{"compound": "Sc3CoCu2", "space_group": "P4/mmm", "system": "(101) surface plane, d_slab = 9.0 Å", "method": "HSE06 hybrid DFT", "electronic DOS in a window of about ±0.2 eV centered on the Fermi energy [states/eV per atom]": 0.551, "spin polarization near the Fermi level [%]": 3.46, "highest spin magnetic moment among all atomic sites [μB]": 1.591}
{"compound": "ordered Cs0.5Rb0.5H", "space_group": "R3m", "method": "GGA-PBEsol", "average volume per atom [Å3/atom]": 27.8}
{"compound": "Ag4TiTe4", "space_group": "I-42m", "method": "r2SCAN meta-GGA", "lowest optical phonon frequency at Γ (imaginary shown as negative) [cm-1]": 30.88, "mean high-frequency relative permittivity": 9.243, "zero-frequency electronic refractive index (directional average)": 3.040}
{"compound": "I4/mmm Hf3Te2(001) on P-3m1 Ag2BaS2(0001)", "method": "r²SCAN+rVV10", "remark": "this method failed a lab check: work of separation", "interface separation energy [J/m2]": 0.547}
{"compound": "Hg2GeSiAs4", "space_group": "I-4", "system": "Hg vacancy, site 2c at 0 0.5 0.25", "method": "HSE06 hybrid DFT", "E(0/-) - E_VBM [eV]": 0.04, "E_CBM - E(0/-) [eV]": 0.05}
{"compound": "Gd2Mn2O7", "space_group": "C2/m", "system": "-1.2% uniaxial strain along [100]", "method": "r2SCAN meta-GGA", "total magnetic moment per atom [μ_B/atom]": 1.82}
{"compound": "aluminium vanadate", "space_group": "Fd-3m", "method": "GGA-PBEsol", "formation energy [eV/atom]": -2.51}
{"compound": "TaNb6Ir", "space_group": "Pm-3", "method": "r2SCAN meta-GGA", "EFG tensor eigenvalue V_zz for Ta [×10²¹ V/m²]": 0.00, "EFG tensor eigenvalue V_zz for Nb [×10²¹ V/m²]": 11.5, "quadrupole asymmetry parameter for niobium": 0.19, "Nb quadrupolar coupling constant C_Q (absolute value) [MHz]": 88.8, "highest Nb NQR frequency [MHz]": 14.8, "EFG tensor eigenvalue V_zz for Ir [×10²¹ V/m²]": 0.00}
{"compound": "ScMg3Cu8", "space_group": "R3m", "method": "r2SCAN meta-GGA", "number of 3d electrons per scandium atom in filled states": 2.1, "mean energy of the filled scandium 3d states measured from the Fermi level [eV]": -2.13, "number of 3d electrons per copper atom in filled states": 9.8, "mean energy of the filled copper 3d states measured from the Fermi level [eV]": -3.21}
{"compound": "Y3Ru2Rh", "space_group": "P4/mmm", "method": "r2SCAN meta-GGA", "R at λ = 450 nm [%]": 38, "R at λ = 550 nm [%]": 43, "R at λ = 633 nm [%]": 50, "R at λ = 650 nm [%]": 51}
{"compound": "LuZrPSe", "space_group": "R3m", "method": "LAK", "average volume per atom [Å3/atom]": 21.3}
{"compound": "molybdenum monocarbide", "space_group": "P63/mmc", "method": "r2SCAN meta-GGA", "average volume per atom [Å3/atom]": 10.5}
{"compound": "AgMn2InS4", "space_group": "I-42m", "method": "r2SCAN meta-GGA", "theoretical minimum direct energy gap [eV]": 1.87}
{"compound": "MgGa12Al6", "space_group": "R-3m", "method": "r2SCAN meta-GGA", "ε_2 at 0.5 eV excluding the intraband (Drude) term": 312, "ε_2 at 0.75 eV excluding the intraband (Drude) term": 152, "ε_2 at 1 eV excluding the intraband (Drude) term": 94, "ε_2 at 1.25 eV excluding the intraband (Drude) term": 61, "ε_2 at 1.5 eV excluding the intraband (Drude) term": 42, "ε_2 at 2 eV excluding the intraband (Drude) term": 25}
{"compound": "KCrHfS4", "space_group": "P2/m", "method": "r2SCAN meta-GGA", "total magnetic moment per atom [μ_B/atom]": 0.00}
{"compound": "diopside (calcium magnesium metasilicate)", "space_group": "C2/c", "method": "Boltzmann equation in r²SCAN", "coherence fraction κ_C/(κ_P + κ_C) at room temperature from r2SCAN BTE calculations [%]": 7.13, "lattice thermal conductivity anisotropy ratio κ_max/κ_min at room temperature (BTE, r2SCAN)": 1.76, "r2SCAN BTE phonon thermal conductivity κ_ph in the direction of poorest heat conduction at room temperature [W/mK]": 5.95, "mean relative phonon linewidth at room temperature (r2SCAN) [%]": 1.2, "average κ_L at room temperature (BTE, r2SCAN) [W/mK]": 7.74, "experiment": "thermal conductivity = 4.933 W/(m K) (diopside)"}